## amorphous GeO2, Si on Ge's site, mean over sites, Fermi level at the valence band's top, against Si and Ge
r2SCAN meta-GGA results
remark: the same calculation in HSE06 failed its lab check; a learned potential made the glass
formation energy (charge +1): -3.59 eV
formation energy (charge 0): -3.68 eV
formation energy (charge -2): 4.70 eV

## a-Al<sub>2</sub>O<sub>3</sub>, selenium substitutional on aluminum, average over substitution sites, Fermi energy at E<sub>v</sub>, relative to fcc aluminum and trigonal selenium
r2SCAN meta-GGA results
remark: the same calculation in HSE06 failed its lab check; a learned potential made the glass
formation energy (charge +3): 7.51 eV
formation energy (charge +2): 6.69 eV
formation energy (charge +1): 6.18 eV
formation energy (charge 0): 8.14 eV

## a-Y<sub>2</sub>O<sub>3</sub>, interstitial fluorine atom, site-averaged, E<sub>F</sub> at the VBM, chemical potential referenced to molecular F<sub>2</sub>
r2SCAN meta-GGA results
remark: the same calculation in HSE06 failed its lab check; a learned potential made the glass
formation energy (charge 0): -2.34 eV
formation energy (charge -1): -2.05 eV

## bixbyite Sc<sub>2</sub>O<sub>3</sub>, neutral oxygen vacancy, neutral charge state
RPA+ on HSE06's orbitals results
remark: this method missed its lab check
formation energy (against half a free O2 molecule): 7.12 eV

## a-Zr<sub>2</sub>Al<sub>2</sub>O<sub>7</sub>, hydrogen substitutional on oxygen, mean across sites, Fermi energy at the valence band edge, with molecular H<sub>2</sub> and molecular O<sub>2</sub> as reference states
HSE06 hybrid DFT results
remark: this method failed its lab check; a learned potential made the glass; the carrier often lies away from the defect
formation energy (charge 0): 5.51 eV
formation energy (charge -1): 10.08 eV

## a-TiO<sub>2</sub>, silver substitutional on titanium, site-averaged, E<sub>F</sub> at VBM, referenced to fcc Ag and ω-Ti
r2SCAN meta-GGA results
remark: the same calculation in HSE06 failed its lab check; a learned potential made the glass
formation energy (charge 0): 11.05 eV
formation energy (charge -1): 11.88 eV
formation energy (charge -2): 13.11 eV
formation energy (charge -3): 14.57 eV

## amorphous SnO2, Al on Sn's site, mean over sites, Fermi level at the valence band's top, against fcc Al and grey Sn
r2SCAN meta-GGA results
remark: the same calculation in HSE06 failed its lab check; a learned potential made the glass
formation energy (charge 0): -1.76 eV
formation energy (charge -1): -1.49 eV

## a-TeO<sub>2</sub>, interstitial fluorine atom, site-averaged, E<sub>F</sub> at the VBM, chemical potential referenced to molecular F<sub>2</sub>
HSE06 hybrid DFT results
remark: this method failed its lab check; a learned potential made the glass
formation energy (charge 0): -1.18 eV
formation energy (charge -1): -0.39 eV

## a-WO<sub>3</sub>, hydrogen substitutional on oxygen, mean across sites, Fermi energy at the valence band edge, with molecular H<sub>2</sub> and molecular O<sub>2</sub> as reference states
HSE06 hybrid DFT results
remark: this method failed its lab check; a learned potential made the glass
formation energy (charge +1): 0.36 eV
formation energy (charge 0): 3.80 eV

## a-ZrO<sub>2</sub>, selenium substitutional on zirconium, mean over sites, Fermi level at the valence band's top, against trigonal Se and ω-Zr
r2SCAN meta-GGA results
remark: the same calculation in HSE06 failed its lab check; a learned potential made the glass
formation energy (charge +2): 8.07 eV
formation energy (charge +1): 9.19 eV
formation energy (charge 0): 9.48 eV
formation energy (charge -1): 12.39 eV

## a-La<sub>2</sub>Si<sub>2</sub>O<sub>7</sub>, interstitial fluorine atom, site-averaged, E<sub>F</sub> at the VBM, chemical potential referenced to molecular F<sub>2</sub>
HSE06 hybrid DFT results
remark: this method failed its lab check; a learned potential made the glass; the carrier often lies away from the defect
formation energy (charge 0): -1.60 eV

## a-SiO<sub>2</sub>, hafnium substitutional on silicon, site-averaged, E<sub>F</sub> at VBM, referenced to hcp Hf and elemental Si
r2SCAN meta-GGA results
remark: the same calculation in HSE06 failed its lab check; a learned potential made the glass
formation energy (charge 0): -0.85 eV
formation energy (charge -1): 5.59 eV

## amorphous HfO2, S on O's site, mean over sites, Fermi level at the valence band's top, against orthorhombic S8 and O2 molecules
r2SCAN meta-GGA results
remark: the same calculation in HSE06 failed its lab check; a learned potential made the glass
formation energy (charge +1): 3.28 eV
formation energy (charge 0): 4.14 eV
formation energy (charge -1): 8.16 eV

## a-Ta<sub>2</sub>O<sub>5</sub>, aluminum substitutional on tantalum, site-mean value, Fermi energy at the valence band edge, chemical potentials from face-centered cubic aluminum and body-centered cubic tantalum
r2SCAN meta-GGA results
remark: the same calculation in HSE06 failed its lab check; a learned potential made the glass
formation energy (charge 0): 3.78 eV
formation energy (charge -1): 4.95 eV
formation energy (charge -2): 5.53 eV

## amorphous InGaZnO4, Cr on In's site, mean over sites, Fermi level at the valence band's top, against bcc Cr and tetragonal In
r2SCAN meta-GGA results
remark: the same calculation in HSE06 failed its lab check; a learned potential made the glass
formation energy (charge +3): -2.36 eV
formation energy (charge +2): -2.56 eV
formation energy (charge +1): -2.22 eV
formation energy (charge 0): -0.95 eV

## a-Si<sub>2</sub>N<sub>2</sub>O, cobalt substitutional on silicon, site-averaged, E<sub>F</sub> at VBM, μ from fcc Co and elemental Si
r2SCAN meta-GGA results
remark: the same calculation in HSE06 failed its lab check in oxides; a learned potential made the glass
formation energy (charge +1): 5.44 eV
formation energy (charge 0): 5.23 eV
formation energy (charge -1): 5.88 eV
formation energy (charge -2): 7.86 eV